First-principles data

Q: What does r2SCAN+U+rVV10 give for K2LiVBr6 [C2/m, monoclinic]?
A: The magnetic moment per formula unit is 0.00 μB.

Q: What does r2SCAN+U give for MoB2O6 [Pmn21]?
A: The magnetic moment per formula unit is 0.00 μB.